First-principles data

Formula  Space group  Method  Result
MgZrRhAl  F-43m  B3LYP  conventional cell volume 270.7 Å³; number of atoms in the cell 16; volume per atom 16.92 Å³
HfTi2SnO8  Imm2  SevenNet-0 (machine-learned potential)  volume of the conventional unit cell 281.1 Å³; number of atoms in the cell 24; volume per atom 11.71 Å³
CrNbN2  P-6m2  MACE-MPA-0 (machine-learned potential)  cell volume 39.39 Å³; number of formula units Z 1; volume per atom 9.848 Å³
titanium(IV) oxide  Pnnm  DFT (r2SCAN)  unit cell volume (18 atoms) 209.7 Å³; volume per atom 11.65 Å³
LaAg10Al2  Fmmm  DFT (r2SCAN)  cell volume V 969.8 Å³; number of formula units Z 4; volume per atom 18.65 Å³
Li2Mn2Si2O7  Ama2  PBE+U  volume of the conventional unit cell (Z = 4) 585.5 Å³
Hf3Pb2C2  P-3m1  DFT (r2SCAN)  cell volume (7 atoms) 135.5 Å³
BaMnO2  I-42d  DFT (r2SCAN)  cell volume 263.7 Å³; number of formula units Z 4; volume per atom 16.48 Å³
Al2PAs  P3m1  GFN1-xTB (tight binding)  unit cell volume 85.79 Å³; number of formula units Z 1
ReTc3O  P-3m1  DFT (r2SCAN)  unit-cell volume (Z = 2) 135.3 Å³
Cd8S6TeSe  Pm  hybrid DFT (HSE06)  unit cell volume 432.0 Å³; number of atoms in the cell 16
FeCoPt4Ni4  P4mm  hybrid DFT (HSE06)  volume of the unit cell 132.9 Å³; number of atoms in the cell 10